DFT results

Compound; Space group; Method; Result
SrLa2Ru; R-3m; DFT-r2SCAN; "absolute value of the nuclear quadrupole coupling constant of lanthanum 18.3 MHz; highest nuclear quadrupole resonance frequency of lanthanum 3.92 MHz; zz component of the Ru electric-field-gradient tensor in its principal axis system -2.58 ×10²¹ V/m²; electric field gradient asymmetry η at the ruthenium nucleus 0.00; absolute value of the nuclear quadrupole coupling constant of ruthenium 28.7 MHz; highest nuclear quadrupole resonance frequency of ruthenium 8.61 MHz"
RhPd2Zn3Ga3; P-62m; DFT-r2SCAN; "absolute value of the nuclear quadrupole coupling constant of gallium 29.3 MHz; highest nuclear quadrupole resonance frequency of gallium 15.0 MHz"
BaPdAuGa2; P4/nmm; DFT-r2SCAN; "absolute value of the nuclear quadrupole coupling constant of palladium 53.0 MHz; highest nuclear quadrupole resonance frequency of palladium 15.9 MHz"
Na2UMoO6; P2_1/c; r²SCAN+U; "absolute value of the nuclear quadrupole coupling constant of molybdenum 3.47 MHz; highest nuclear quadrupole resonance frequency of molybdenum 1.03 MHz"
BiZnCoO5; P2_1/c; r²SCAN+U; "absolute value of the nuclear quadrupole coupling constant of zinc 18.4 MHz; highest nuclear quadrupole resonance frequency of zinc 5.47 MHz; zz component of the Co electric-field-gradient tensor in its principal axis system 15.4 ×10²¹ V/m²; electric field gradient asymmetry η at the cobalt nucleus 0.24; absolute value of the nuclear quadrupole coupling constant of cobalt 156 MHz; highest nuclear quadrupole resonance frequency of cobalt 33.3 MHz"
VMnFe2; P4/mmm; DFT-r2SCAN; "absolute value of the nuclear quadrupole coupling constant of manganese 9.99 MHz; highest nuclear quadrupole resonance frequency of manganese 3.00 MHz; zz component of the Fe electric-field-gradient tensor in its principal axis system 4.62 ×10²¹ V/m²; electric field gradient asymmetry η at the iron nucleus 0.80"
RbNa2LaCl6; R3; r²SCAN+rVV10; "absolute value of the nuclear quadrupole coupling constant of lanthanum 13.0 MHz; highest nuclear quadrupole resonance frequency of lanthanum 2.79 MHz"
RbKTe2; P-62m; r²SCAN+rVV10; "absolute value of the nuclear quadrupole coupling constant of potassium 0.041 MHz; highest nuclear quadrupole resonance frequency of potassium 0.022 MHz"
C2H14N2O6P2; P21/c; r²SCAN+rVV10; "absolute value of the nuclear quadrupole coupling constant of nitrogen 1.43 MHz; highest nuclear quadrupole resonance frequency of nitrogen 1.10 MHz"
C26H32Cl2N4NiO2; P-1; r²SCAN+rVV10; "absolute value of the nuclear quadrupole coupling constant of oxygen 8.08 MHz; highest nuclear quadrupole resonance frequency of oxygen 2.25 MHz; zz component of the Cl electric-field-gradient tensor in its principal axis system 5.77 ×10²¹ V/m²; electric field gradient asymmetry η at the chlorine nucleus 0.52; absolute value of the nuclear quadrupole coupling constant of chlorine 11.4 MHz; highest nuclear quadrupole resonance frequency of chlorine 5.96 MHz"
Zr4Zn; I4/m; DFT-r2SCAN; "absolute value of the nuclear quadrupole coupling constant of zinc 2.05 MHz; highest nuclear quadrupole resonance frequency of zinc 0.616 MHz"
ScWMoO6; P-31c; r²SCAN+U; "absolute value of the nuclear quadrupole coupling constant of oxygen 2.48 MHz; highest nuclear quadrupole resonance frequency of oxygen 0.694 MHz"
Cr2TiO5; Cmcm; r²SCAN+U; "absolute value of the nuclear quadrupole coupling constant of titanium 18.8 MHz; highest nuclear quadrupole resonance frequency of titanium 3.89 MHz"
Sc5MgZn3; P6_3/mcm; DFT-r2SCAN; "absolute value of the nuclear quadrupole coupling constant of zinc 7.54 MHz; highest nuclear quadrupole resonance frequency of zinc 2.00 MHz"
EuMnRhGe2; I-4m2; DFT-r2SCAN; "absolute value of the nuclear quadrupole coupling constant of manganese 7.31 MHz; highest nuclear quadrupole resonance frequency of manganese 2.11 MHz; zz component of the Rh electric-field-gradient tensor in its principal axis system -0.70 ×10²¹ V/m²; electric field gradient asymmetry η at the rhodium nucleus 0.81; zz component of the Ge electric-field-gradient tensor in its principal axis system 7.31 ×10²¹ V/m²; electric field gradient asymmetry η at the germanium nucleus 0.68"
Cs2LaInBr6; P2_1/c; r²SCAN+rVV10; "absolute value of the nuclear quadrupole coupling constant of lanthanum 12.1 MHz; highest nuclear quadrupole resonance frequency of lanthanum 2.48 MHz; zz component of the In electric-field-gradient tensor in its principal axis system 1.62 ×10²¹ V/m²; electric field gradient asymmetry η at the indium nucleus 0.31; absolute value of the nuclear quadrupole coupling constant of indium 30.3 MHz; highest nuclear quadrupole resonance frequency of indium 5.01 MHz"
Sr2MnPt4Ga3; P-4m2; DFT-r2SCAN; "absolute value of the nuclear quadrupole coupling constant of manganese 13.4 MHz; highest nuclear quadrupole resonance frequency of manganese 4.01 MHz"
MnPd12Cu6; R-3; DFT-r2SCAN; "absolute value of the nuclear quadrupole coupling constant of copper 3.08 MHz; highest nuclear quadrupole resonance frequency of copper 1.75 MHz"
Pd8Ga2Ge; C2/m; DFT-r2SCAN; "absolute value of the nuclear quadrupole coupling constant of germanium 8.17 MHz; highest nuclear quadrupole resonance frequency of germanium 1.28 MHz"
RbKFe2Se4; C2; r²SCAN+rVV10; "absolute value of the nuclear quadrupole coupling constant of potassium 0.864 MHz; highest nuclear quadrupole resonance frequency of potassium 0.445 MHz"
Zr2Ru5GaB2; P4/mbm; DFT-r2SCAN; "absolute value of the nuclear quadrupole coupling constant of gallium 14.3 MHz; highest nuclear quadrupole resonance frequency of gallium 7.13 MHz; zz component of the B electric-field-gradient tensor in its principal axis system 0.15 ×10²¹ V/m²; electric field gradient asymmetry η at the boron nucleus 0.49; absolute value of the nuclear quadrupole coupling constant of boron 0.143 MHz; highest nuclear quadrupole resonance frequency of boron 0.074 MHz"
Ba2In3GaAl4; P-4m2; DFT-r2SCAN; "absolute value of the nuclear quadrupole coupling constant of gallium 29.8 MHz; highest nuclear quadrupole resonance frequency of gallium 14.9 MHz"
V2Rh9Cu; P4/mmm; DFT-r2SCAN; "absolute value of the nuclear quadrupole coupling constant of copper 6.76 MHz; highest nuclear quadrupole resonance frequency of copper 3.38 MHz"
WC-type VN; -; DFT-r2SCAN; "absolute value of the nuclear quadrupole coupling constant of nitrogen 0.071 MHz; highest nuclear quadrupole resonance frequency of nitrogen 0.053 MHz"
Ni2GeSe3; Imm2; DFT-r2SCAN; "absolute value of the nuclear quadrupole coupling constant of germanium 15.2 MHz; highest nuclear quadrupole resonance frequency of germanium 2.44 MHz"
SrCa2SnH2; Cmcm; DFT-r2SCAN; "absolute value of the nuclear quadrupole coupling constant of hydrogen 0.0046 MHz; highest nuclear quadrupole resonance frequency of hydrogen 0.0046 MHz"
V6MoCr; Cmmm; DFT-r2SCAN; "absolute value of the nuclear quadrupole coupling constant of chromium 1.01 MHz; highest nuclear quadrupole resonance frequency of chromium 0.512 MHz"
La2Pd3CuZn4; P-4m2; DFT-r2SCAN; "absolute value of the nuclear quadrupole coupling constant of copper 12.8 MHz; highest nuclear quadrupole resonance frequency of copper 6.39 MHz"
V3Mo2Cr2; C2/m; DFT-r2SCAN; "absolute value of the nuclear quadrupole coupling constant of chromium 1.75 MHz; highest nuclear quadrupole resonance frequency of chromium 0.908 MHz"
Zr2PdPtGa2; P-6m2; DFT-r2SCAN; "absolute value of the nuclear quadrupole coupling constant of palladium 170 MHz; highest nuclear quadrupole resonance frequency of palladium 51.1 MHz"
In2Ga2Sn; P4/mbm; DFT-r2SCAN; "absolute value of the nuclear quadrupole coupling constant of gallium 13.8 MHz; highest nuclear quadrupole resonance frequency of gallium 6.97 MHz; zz component of the Sn electric-field-gradient tensor in its principal axis system 3.39 ×10²¹ V/m²; electric field gradient asymmetry η at the tin nucleus 0.00"
ZrPtGa; P-62m; DFT-r2SCAN; "absolute value of the nuclear quadrupole coupling constant of gallium 10.2 MHz; highest nuclear quadrupole resonance frequency of gallium 5.68 MHz"